Simulation summary

ZnKSb [P6_3/mmc] by r2SCAN with spin-orbit coupling -> VB-edge spin splitting Δv from r2SCAN 0.000 meV, linear spin-splitting coefficient at the valence band maximum (r2SCAN) 0.00 eV Å, Rashba-like share of the spin pattern at the top of the valence band (r2SCAN meta-GGA) 0.00 %, spin splitting at the bottom of the conduction band with the r2SCAN meta-GGA 0.000 meV, linear-in-k spin-splitting parameter of the conduction band edge from r²SCAN 0.00 eV Å
In13Mg3 [Amm2] by DFT-r2SCAN -> average volume per atom 24.9 Å3/atom
SrLa2Te4 [I-42d] by r2SCAN+rVV10 and r2SCAN -> frequency of the most intense Raman mode 85 1/cm, Raman peak area percent (strongest line) 33, Raman scattering efficiency of the most intense mode 1700 ×10⁻⁹ per cm per sr, summed Raman efficiency ΣS_i (all peaks) 5000 ×10⁻⁹ per cm per sr, directionally averaged high-frequency permittivity 9.28
KMoO6P [Fddd] by DFT-r2SCAN -> number of 3p electrons per potassium atom in filled states 6.0, occupied K 3p band centre relative to the VBM -11.06 eV, number of 4d electrons per molybdenum atom in filled states 3.4, occupied Mo 4d band centre relative to the VBM -4.00 eV, number of 3p electrons per phosphorus atom in filled states 1.0, occupied P 3p band centre relative to the VBM -5.01 eV